Calculated properties

When Al5As5Ga2P2 (R3m) is calculated with GFN1-xTB (tight binding), the unit cell volume (hexagonal axes) is 929.1 Å³ and the number of formula units Z is 3.
When rock salt HgTe (Fm-3m) is calculated with HSE, the unit cell volume is 224.1 Å³, the number of atoms in the cell is 8 and the volume per atom is 28.01 Å³.
We ran GGA-PBEsol on Al3CNi8 (P422) and found that its unit cell volume is 133.0 Å³ and its number of formula units Z is 1.
When Cu3Lu2RuSi4 (P-4m2) is calculated with r²SCAN, the unit cell volume (10 atoms) is 152.2 Å³ and the volume per atom is 15.22 Å³.
We ran GGA-PBE on HfZr2N3 (P2/m) and found that its unit cell volume is 143.4 Å³ and its number of atoms in the cell is 12.
We ran DFT-LDA on CoGa3 (P42/mnm) and found that its unit cell volume (16 atoms) is 236.7 Å³ and its volume per atom is 14.79 Å³.
When Na3SeH (Pm-3m) is calculated with r2SCANh, the unit cell volume (5 atoms) is 90.30 Å³.
We ran MACE-MPA-0 (machine-learned potential) on CuMgO2 (R-3m) and found that its unit cell volume (hexagonal axes) is 116.1 Å³ and its number of atoms in the cell is 12.
We ran r²SCAN on Mo3V4 (R-3) and found that its unit cell volume (hexagonal axes) is 597.2 Å³ and its number of formula units Z is 6.
When BiS2SbTe (Cm) is calculated with PET-MAD-S 1.6+D3(BJ) (machine-learned potential), the unit cell volume (Z = 2) is 277.4 Å³ and the volume per atom is 27.74 Å³.
We ran GGA-PBEsol on Ca12SnSi3O4 (Im-3m) and found that its unit cell volume is 826.5 Å³ and its number of formula units Z is 2.
We ran rev-vdW-DF2 on 2H-WSSe (P63mc) and found that its unit cell volume (6 atoms) is 113.5 Å³.
We ran PW91 on Cl6Cs2Ti (Fm-3m) and found that its unit cell volume is 1187 Å³ and its number of formula units Z is 4.
We ran r²SCAN on PbPdY2 (P21/m) and found that its unit cell volume (8 atoms) is 206.5 Å³ and its volume per atom is 25.82 Å³.
When NiS (Cmc21) is calculated with PET-OMat-S (machine-learned potential), the unit cell volume (Z = 4) is 126.5 Å³ and the volume per atom is 15.81 Å³.
When N3TiZr2 (Immm) is calculated with r²SCAN, the unit cell volume (Z = 2) is 135.5 Å³.
We ran GGA-PBE on CaTa2O6 (C2/c) and found that its unit cell volume is 473.0 Å³ and its number of formula units Z is 4.
When CsLaTi2S6 (P-6m2) is calculated with SevenNet-l3i5 (machine-learned potential), the unit cell volume (10 atoms) is 228.1 Å³.
When CNbTi2 (R-3m) is calculated with r²SCAN, the unit cell volume (hexagonal axes, Z = 3) is 172.7 Å³.
We ran DFT-LDA on MoReTe4 (P-6m2) and found that its unit cell volume is 146.1 Å³, its number of formula units Z is 1 and its volume per atom is 24.34 Å³.
We ran PET-MAD-S 1.6 (machine-learned potential) on GaPtSrZn2 (Imm2) and found that its unit cell volume (10 atoms) is 201.8 Å³.
When Co2Fe2MnPt (Cmmm) is calculated with GGA-PBEsol, the unit cell volume is 145.8 Å³, the number of formula units Z is 2 and the volume per atom is 12.15 Å³.
When Cd2Zn2Se3Te (Pm) is calculated with vdW-DF, the unit cell volume is 241.3 Å³, the number of atoms in the cell is 8 and the volume per atom is 30.16 Å³.
When Ca2NaO4Ti (Cmmm) is calculated with r²SCAN, the unit cell volume (16 atoms) is 198.9 Å³ and the volume per atom is 12.43 Å³.